Simulation summary

We ran HSE06 on Na$_{8}$As$_{2}$Po (Immm) and found that its calculated bandgap is 0.69 eV. We ran r²SCAN+rVV10 shifted to the HSE06 gap on TlErTe$_{2}$ (R$\bar{3}$m) and found that its refractive index n (λ → ∞) is 2.97, its high-frequency relative permittivity is 8.82, its n at 589 nm is 3.38, its Δn(λ → ∞) is 0.088, its double refraction for 589 nm light is 0.092 and its optical absorption edge at 1 μm⁻¹ (direct transitions only) is 2.55 eV. We ran r²SCAN+rVV10 on bismuth(0001) on top of N-terminated tungsten carbide-structured tantalum nitride (10$\bar{1}$2) and found that its work of separation is 0.59 J m⁻², its adhesion work (no more than twice the surface energy of the metal) is 0.59 J m⁻², its θ$_{c}$ is 26 deg and its vertical distance across the interface is 2.21 Å. When ordered AlAs$_{0.25}$Sb$_{0.75}$ (I$\bar{4}$2m) is calculated with HSE06, the cell volume per atom is 27.6 Å³ per atom. We ran PBEsol + spin-orbit coupling on BaIr$_{2}$P$_{2}$ (I4/mmm) and found that its phonon cutoff energy is 53 meV. When holes in CaLu$_{2}$O$_{4}$ (Fd$\bar{3}$m) is calculated with HSE06 + spin-orbit coupling, the S (300 K, doping 1e+18 cm⁻³) is 760 μV/K, the S (300 K, doping 1e+19 cm⁻³) is 562 μV/K and the S (300 K, doping 1e+20 cm⁻³) is 365 μV/K. We ran r2SCAN on Pd$_{4}$Cu$_{3}$Si (I4/mmm) and found that its average interband ε₂ between 800 and 2500 nm is 34. When a neutral Fe-on-Co antisite (8-fold site) in FeCoAl (P3m1) (36-atom cell) is calculated with HSE06 (remark: doubtful: a reported test of magnetic order or of stability may not show what is said of it), the electronic DOS in a window of about ±0.4 eV centered on the Fermi energy is 0.261 states/eV per atom, the spin polarization near the Fermi level is -1.76 % and the net μ$_{spin}$ per cell is 47.33 μB. We ran DD-RSH-CAM on Nb substituting for Zr in MgZrN$_{2}$ (R$\bar{3}$m) and found that its (+/0) CTL above the VBM is 2.23 eV and its (+/0) CTL below the CBM is 0.00 eV. When YCrIrO$_{6}$ (P$\bar{3}$1c) is calculated with r²SCAN+U, the F$_{vib}$ including zero-point energy at 50 K is 69 meV per atom, the F$_{vib}$ including zero-point energy at 100 K is 67 meV per atom, the F$_{vib}$ including zero-point energy at 200 K is 59 meV per atom, the F$_{vib}$ including zero-point energy at 298 K is 43 meV per atom, the F$_{vib}$ including zero-point energy at 600 K is -39 meV per atom and the F$_{vib}$ including zero-point energy at 1000 K is -204 meV per atom. When C$_{16}$H$_{17}$NO$_{2}$S (P2$_{1}$) is calculated with r²SCAN+rVV10, the cell volume per atom is 9.3 Å³ per atom. We ran r²SCAN+D4 on Li$_{4}$H$_{2}$Te$_{3}$ (P$\bar{3}$m1) and found that its cell volume per atom is 23.1 Å³ per atom. When RbNaCoMnSe$_{3}$ (C2/m) is calculated with r2SCAN, the crystal density is 4.04 g/cm^3, the energy relative to the most stable decomposition products is 38 meV per atom and the cohesive energy per atom is 3.44 eV/atom. When Ag$_{3}$GaS$_{3}$ (P2$_{1}$/c) is calculated with r2SCAN, the average volume of silver atoms by Bader partitioning is 19.7 Å^3, the average volume of gallium atoms by Bader partitioning is 12.2 Å^3 and the average volume of sulfur atoms by Bader partitioning is 24.3 Å^3. When ScRu$_{3}$Ge (P2$_{1}$/m) is calculated with r2SCAN, the cell volume per atom is 15.1 Å³ per atom. When MoRuAl$_{4}$ (Cmmm) is calculated with vdW-DF-cx, the electronic DOS in a window of about ±0.2 eV centered on the Fermi energy is 0.901 states/eV per atom. When TlAgUSe$_{3}$ (Cmcm) is calculated with r²SCAN+rVV10, the E$_{hull}$ is 0.0 meV per atom, the cohesive energy per atom is 4.24 eV/atom and the crystal density is 8.14 g/cm^3. We ran r2SCAN on MgAgAu$_{14}$ (P4/mmm) and found that its silver 4d density of states at the Fermi energy per eV per silver atom is 0.039 and its gold 5d density of states at the Fermi energy per eV per gold atom is 0.085. We ran r2SCAN on VNiPd$_{2}$ (I4/mmm) and found that its antiferromagnetic transition temperature is 310 K, its mean-field ordering temperature is 402 K, its width of the magnon spectrum is 401 meV and its lowest magnon velocity is 65 km s⁻¹. We ran WC on Ta2AgAl5 (P4/mmm) and found that its calculated bandgap is 0.00 eV. When HfSc2Pt2Ag3 (Amm2) (at 10 GPa) is calculated with HSE06, the electronic DOS in a window of about ±0.2 eV centered on the Fermi energy is 0.402 states/eV per atom. When the In$_{0.4375}$Al$_{0.5625}$P/AlAs$_{0.6875}$P$_{0.3125}$ heterojunction (substrate: GaAs(001)) is calculated with HSE06 + spin-orbit coupling, the valence band offset E$_{v}$(In$_{0.4375}$Al$_{0.5625}$P) − E$_{v}$(AlAs$_{0.6875}$P$_{0.3125}$) is -0.157 eV, the calculated band gap E$_{g}$ of In$_{0.4375}$Al$_{0.5625}$P is 2.177 eV and the calculated band gap E$_{g}$ of AlAs$_{0.6875}$P$_{0.3125}$ is 1.930 eV. When PtZr$_{2}$S$_{3}$Se$_{3}$ (P3m1) is calculated with r²SCAN+D3(BJ), the crystal density is 5.778 g/cm^3, the average distance from each atom to its closest neighbor is 2.549 Å, the a-axis length is 3.688 Å, the cell parameter along the c axis is 17.34 Å and the Pt-site bond length averaged over the 6 nearest neighbours is 2.462 Å. We ran HSE06 on CsRbCaH$_{4}$ (Cmcm) and found that its average distance from Rb to its 9 nearest neighbors is 3.178 Å. We ran PBEsol on Zr$_{2}$B$_{2}$C (R$\bar{3}$m) and found that its crystal density is 6.44 g/cm^3, its energy relative to the most stable decomposition products is 25 meV per atom and its Fermi-level density of states is 0.09 per eV per atom. We ran r2SCAN on the (0 0 1) surface of Sr$_{2}$Mn$_{3}$As$_{2}$O$_{2}$ (I4/mmm) (outermost layer a half layer of Sr, subsurface MnO$_{2}$) and found that its vacuum work function is 2.36 eV. When the strontium scandium aluminum selenide Sr2ScAlSe5 (Cmc21, No. 36) is calculated with r²SCAN+rVV10, the electron effective mass along a is 0.33 m0, the effective electron mass in the c direction is 0.72 m0 and the electron effective mass along b is 2.6 m0. We ran HSE06 on Sr$_{2}$GeP$_{2}$ (P2$_{1}$/c) and found that its calculated bandgap is 1.03 eV. When CsPtNpO$_{6}$ (Imma) is calculated with r2SCAN, the Np 5f PDOS per atom integrated over occupied states is 3.6, the centre of gravity of the occupied Np 5f states with respect to the Fermi energy is -2.04 eV, the O 2p PDOS per atom integrated over occupied states is 4.6 and the centre of gravity of the occupied O 2p states with respect to the Fermi energy is -3.00 eV. Experiment gives BeSiN2 (wurtzite, P63mc) a density of 3.24 g/cm³ (calculated from lattice parameters, X-ray). We ran r2SCAN on BeSiN$_{2}$ (Pmc2$_{1}$) and found that its crystal density is 3.26 g/cm^3, its energy relative to the most stable decomposition products is -139 meV per atom and its cohesive energy per atom is 5.91 eV/atom. When Cs2ReO3Cl3 (Pnma) is calculated with r²SCAN+rVV10, the elastic constant C$_{11}$ is 25.3 GPa, the elastic constant C$_{12}$ is 10.8 GPa, the elastic constant C$_{13}$ is 16.0 GPa, the elastic constant C$_{22}$ is 35.1 GPa, the elastic constant C$_{23}$ is 12.4 GPa and the elastic constant C$_{33}$ is 31.9 GPa. We ran r²SCAN+rVV10 on BaCaZnBi$_{2}$ (Cmc2$_{1}$) and found that its bulk/shear modulus ratio is 1.59, its speed of sound (longitudinal) is 3.18 km s⁻¹, its transverse speed of sound is 1.86 km s⁻¹, its average acoustic velocity is 2.06 km s⁻¹, its T$_{Debye}$ is 192 K and its minimum lattice contribution to the thermal conductivity is 0.38 W/m·K.